r2SCAN gives tetragonal Ba2YB18 (space group P4/mmm) a shear modulus of 122 GPa, a Young's modulus of 292 GPa, a Poisson ratio of 0.20, a density of 4.16 g/cm³, a hydrostatic bulk modulus of 161 GPa and a universal anisotropy index of 1.0.
HSE06 gives MgNiCrO(PO4)2 (space group Pnma) a computed least direct gap of 2.46 eV.
r2SCAN predicts that tetragonal Sc3Ni2Ga (space group P4/mmm) has a wavelength (dip in reflectance) of 500 nm and a reflectance (dip in reflectance) of 41 %.
HISS predicts that monoclinic Ag6Ge2O7 (space group P21) (+1% strain applied along the [001] axis) has a computed band gap of 1.91 eV.